## KTaP2O6(P2O7) [P212121], Cl-for-O substitution, position 4a, x/a = 0.1, y/b = 0.4, z/c = 0.92
r2SCAN with HSE06 band edges results
remark: further charges may be stable
no. of unpaired electrons for defect charge +1: 0.00
no. of unpaired electrons for defect charge 0: 1